{"formula": "P2Se", "sg": "Cm", "xc": "r2SCAN+rVV10", "single-crystal elastic constant C44 [GPa]": 14.2, "single-crystal elastic constant C55 [GPa]": 3.6, "single-crystal elastic constant C66 [GPa]": 9.3, "single-crystal elastic constant C15 [GPa]": -0.1, "single-crystal elastic constant C25 [GPa]": -0.8, "single-crystal elastic constant C35 [GPa]": -0.8}
{"formula": "CaMgAsBr", "sg": "R-3m", "xc": "r2SCAN+rVV10", "single-crystal elastic constant C11 [GPa]": 78.6, "single-crystal elastic constant C12 [GPa]": 26.2, "single-crystal elastic constant C13 [GPa]": 13.7, "single-crystal elastic constant C33 [GPa]": 32.5, "single-crystal elastic constant C44 [GPa]": 12.4, "single-crystal elastic constant C14 [GPa]": -0.8}
{"formula": "Mg2ZnTeO6", "sg": "R3", "xc": "r2SCAN", "single-crystal elastic constant C11 [GPa]": 271, "single-crystal elastic constant C12 [GPa]": 117, "single-crystal elastic constant C13 [GPa]": 78.2, "single-crystal elastic constant C33 [GPa]": 243, "single-crystal elastic constant C44 [GPa]": 50.3, "single-crystal elastic constant C14 [GPa]": 23.1}
{"formula": "Ag2Ga2Se3S", "sg": "C2", "xc": "r2SCAN", "single-crystal elastic constant C11 [GPa]": 84.9, "single-crystal elastic constant C12 [GPa]": 51.5, "single-crystal elastic constant C13 [GPa]": 35.5, "single-crystal elastic constant C22 [GPa]": 81.1, "single-crystal elastic constant C23 [GPa]": 45.4, "single-crystal elastic constant C33 [GPa]": 58.4}
{"formula": "La2Pt2Au", "sg": "P4/mbm", "xc": "r2SCAN", "single-crystal elastic constant C11 [GPa]": 93.4, "single-crystal elastic constant C12 [GPa]": 93.4, "single-crystal elastic constant C13 [GPa]": 74.2, "single-crystal elastic constant C33 [GPa]": 137, "single-crystal elastic constant C44 [GPa]": 27.9, "single-crystal elastic constant C66 [GPa]": 29.1}
{"formula": "Sr16Cu8O23", "sg": "P-1", "xc": "r2SCAN", "single-crystal elastic constant C45 [GPa]": 2.2, "single-crystal elastic constant C46 [GPa]": -5.5, "single-crystal elastic constant C56 [GPa]": 9.2}
{"formula": "La2CuPtO6", "sg": "C2/m", "xc": "r2SCAN", "single-crystal elastic constant C11 [GPa]": 191, "single-crystal elastic constant C12 [GPa]": 107, "single-crystal elastic constant C13 [GPa]": 131, "single-crystal elastic constant C22 [GPa]": 264, "single-crystal elastic constant C23 [GPa]": 147, "single-crystal elastic constant C33 [GPa]": 240}
{"formula": "Zr3Ni4Si2", "sg": "P-62m", "xc": "r2SCAN", "single-crystal elastic constant C11 [GPa]": 248, "single-crystal elastic constant C12 [GPa]": 101, "single-crystal elastic constant C13 [GPa]": 154, "single-crystal elastic constant C33 [GPa]": 216, "single-crystal elastic constant C44 [GPa]": 108}
{"formula": "SrPtGa2", "sg": "Cmcm", "xc": "r2SCAN", "single-crystal elastic constant C11 [GPa]": 102, "single-crystal elastic constant C12 [GPa]": 72.1, "single-crystal elastic constant C13 [GPa]": 44.8, "single-crystal elastic constant C22 [GPa]": 133, "single-crystal elastic constant C23 [GPa]": 57.4, "single-crystal elastic constant C33 [GPa]": 119}
{"formula": "Bi2NiInO6", "sg": "Pc", "xc": "r2SCAN+U", "single-crystal elastic constant C44 [GPa]": 67.3, "single-crystal elastic constant C55 [GPa]": 69.7, "single-crystal elastic constant C66 [GPa]": 48.5, "single-crystal elastic constant C15 [GPa]": -2.2, "single-crystal elastic constant C25 [GPa]": -3.9, "single-crystal elastic constant C35 [GPa]": 4.4}
{"formula": "GeVTe4", "sg": "Cmc2_1", "xc": "r2SCAN+rVV10", "single-crystal elastic constant C11 [GPa]": 91.4, "single-crystal elastic constant C12 [GPa]": 15.5, "single-crystal elastic constant C13 [GPa]": 13.8, "single-crystal elastic constant C22 [GPa]": 27.8, "single-crystal elastic constant C23 [GPa]": 15.4, "single-crystal elastic constant C33 [GPa]": 81.5}
{"formula": "Sr2NiAs2", "sg": "C2/m", "xc": "r2SCAN", "single-crystal elastic constant C46 [GPa]": -0.2}
{"formula": "Ca10(PO4)6Se", "sg": "P-3", "xc": "r2SCAN", "single-crystal elastic constant C11 [GPa]": 136, "single-crystal elastic constant C12 [GPa]": 49.2, "single-crystal elastic constant C13 [GPa]": 66.4, "single-crystal elastic constant C33 [GPa]": 177, "single-crystal elastic constant C44 [GPa]": 47.5, "single-crystal elastic constant C14 [GPa]": -0.8}
{"formula": "LaNiZn", "sg": "C2/m", "xc": "r2SCAN", "single-crystal elastic constant C44 [GPa]": 28.8, "single-crystal elastic constant C55 [GPa]": 16.2, "single-crystal elastic constant C66 [GPa]": 42.1, "single-crystal elastic constant C15 [GPa]": 3.7, "single-crystal elastic constant C25 [GPa]": 2.7, "single-crystal elastic constant C35 [GPa]": -16.6}
{"formula": "MgPdCuSn", "sg": "F-43m", "xc": "r2SCAN", "single-crystal elastic constant C11 [GPa]": 125, "single-crystal elastic constant C12 [GPa]": 102, "single-crystal elastic constant C44 [GPa]": 65.3}
{"formula": "ordered FeSe1.5S0.5", "sg": "Pm", "xc": "r2SCAN", "single-crystal elastic constant C11 [GPa]": 259, "single-crystal elastic constant C12 [GPa]": 85.6, "single-crystal elastic constant C13 [GPa]": 41.8, "single-crystal elastic constant C22 [GPa]": 258, "single-crystal elastic constant C23 [GPa]": 39.3, "single-crystal elastic constant C33 [GPa]": 330}
{"formula": "SrZnCl4", "sg": "I41/a", "xc": "r2SCAN+rVV10", "single-crystal elastic constant C16 [GPa]": 4.4}
{"formula": "VInSn4", "sg": "P4/mcc", "xc": "r2SCAN", "single-crystal elastic constant C13 [GPa]": 31.5, "single-crystal elastic constant C33 [GPa]": 104, "single-crystal elastic constant C44 [GPa]": 17.8, "single-crystal elastic constant C66 [GPa]": 18.4}
{"formula": "CaMn3(P2O7)2", "sg": "P2_1/c", "xc": "r2SCAN+U", "single-crystal elastic constant C11 [GPa]": 130, "single-crystal elastic constant C12 [GPa]": 58.5, "single-crystal elastic constant C13 [GPa]": 70.8, "single-crystal elastic constant C22 [GPa]": 124, "single-crystal elastic constant C23 [GPa]": 74.3, "single-crystal elastic constant C33 [GPa]": 174}
{"formula": "Zn2Ga8Al", "sg": "C2/m", "xc": "r2SCAN", "remark": "elastically unstable", "single-crystal elastic constant C46 [GPa]": -9.9}
{"formula": "Sn4SiS6", "sg": "Cc", "xc": "r2SCAN+rVV10", "remark": "elastically unstable", "single-crystal elastic constant C46 [GPa]": 7.1}
{"formula": "C8H10FN3O5", "sg": "P21", "xc": "r2SCAN+rVV10", "single-crystal elastic constant C11 [GPa]": 20.7, "single-crystal elastic constant C12 [GPa]": 11.4, "single-crystal elastic constant C13 [GPa]": 10.0, "single-crystal elastic constant C22 [GPa]": 29.5, "single-crystal elastic constant C23 [GPa]": 13.3, "single-crystal elastic constant C33 [GPa]": 65.9}
{"formula": "Ag4AlSn", "sg": "P4/mmm", "xc": "r2SCAN", "single-crystal elastic constant C11 [GPa]": 106, "single-crystal elastic constant C12 [GPa]": 78.4, "single-crystal elastic constant C13 [GPa]": 84.2, "single-crystal elastic constant C33 [GPa]": 95.9, "single-crystal elastic constant C44 [GPa]": 16.9, "single-crystal elastic constant C66 [GPa]": 38.2}
{"formula": "La4SbP2Se", "sg": "P2/m", "xc": "r2SCAN+rVV10", "single-crystal elastic constant C46 [GPa]": 20.8}
{"formula": "AgInTe2", "sg": "P-4m2", "xc": "r2SCAN+rVV10", "single-crystal elastic constant C11 [GPa]": 67.9, "single-crystal elastic constant C12 [GPa]": 27.5, "single-crystal elastic constant C13 [GPa]": 39.4, "single-crystal elastic constant C33 [GPa]": 56.8, "single-crystal elastic constant C44 [GPa]": 18.6, "single-crystal elastic constant C66 [GPa]": 7.4}
{"formula": "Mn4FeC2", "sg": "C2", "xc": "r2SCAN", "single-crystal elastic constant C44 [GPa]": 115, "single-crystal elastic constant C55 [GPa]": 112, "single-crystal elastic constant C66 [GPa]": 34.6, "single-crystal elastic constant C15 [GPa]": -14.7, "single-crystal elastic constant C25 [GPa]": -2.2, "single-crystal elastic constant C35 [GPa]": 3.4}
{"formula": "ordered ZrTe0.5Se1.5", "sg": "C2/m", "xc": "r2SCAN+rVV10", "single-crystal elastic constant C44 [GPa]": 35.7, "single-crystal elastic constant C55 [GPa]": 24.4, "single-crystal elastic constant C66 [GPa]": 14.9, "single-crystal elastic constant C15 [GPa]": -7.1, "single-crystal elastic constant C25 [GPa]": -4.3, "single-crystal elastic constant C35 [GPa]": -24.9}
{"formula": "WSb2S", "sg": "C2/m", "xc": "r2SCAN", "single-crystal elastic constant C11 [GPa]": 82.4, "single-crystal elastic constant C12 [GPa]": 13.4, "single-crystal elastic constant C13 [GPa]": 17.2, "single-crystal elastic constant C22 [GPa]": 158, "single-crystal elastic constant C23 [GPa]": 43.3, "single-crystal elastic constant C33 [GPa]": 146}
{"formula": "TiTeSe4", "sg": "P2/m", "xc": "r2SCAN+rVV10", "single-crystal elastic constant C46 [GPa]": -6.3}
{"formula": "CaNi4Ga6", "sg": "P-6m2", "xc": "r2SCAN", "single-crystal elastic constant C11 [GPa]": 182, "single-crystal elastic constant C12 [GPa]": 90.9, "single-crystal elastic constant C13 [GPa]": 79.3, "single-crystal elastic constant C33 [GPa]": 199, "single-crystal elastic constant C44 [GPa]": 51.5}
{"formula": "ordered Hg0.75Cd0.25Se", "sg": "Pmn2_1", "xc": "r2SCAN+rVV10", "single-crystal elastic constant C11 [GPa]": 70.4, "single-crystal elastic constant C12 [GPa]": 47.0, "single-crystal elastic constant C13 [GPa]": 39.3, "single-crystal elastic constant C22 [GPa]": 69.0, "single-crystal elastic constant C23 [GPa]": 39.0, "single-crystal elastic constant C33 [GPa]": 82.5}
{"formula": "Sr2Pb2CuFeO6", "sg": "Pnc2", "xc": "r2SCAN+U", "single-crystal elastic constant C11 [GPa]": 178, "single-crystal elastic constant C12 [GPa]": 60.0, "single-crystal elastic constant C13 [GPa]": 47.1, "single-crystal elastic constant C22 [GPa]": 147, "single-crystal elastic constant C23 [GPa]": 43.3, "single-crystal elastic constant C33 [GPa]": 135}